Simulation summary

Crystal & Space group & Functional & Lowest zone-centre optical mode frequency calculated with r2SCAN (negative if imaginary) [cm⁻¹] & Highest zone-centre mode frequency from r²SCAN, neglecting LO–TO splitting [cm⁻¹] & Lowest r2SCAN vibrational frequency among modes that double the unit cell (negative for an imaginary mode) [cm⁻¹] & r²SCAN minimum phonon frequency (negative if imaginary, otherwise set to 0) [cm⁻¹] & Highest phonon frequency calculated with r2SCAN [cm⁻¹] & Average phonon frequency ⟨ω⟩ calculated with r2SCAN [cm⁻¹] \\
\hline
Cs2SbH & I4mm & r²SCAN+rVV10, harmonic & 52 & 1760 & 19 & 0 & 1772 & 235 \\
Mg3Ga & Pm-3m & r²SCAN, harmonic & 138 & 285 & 40 & 0 & 324 & 168 \\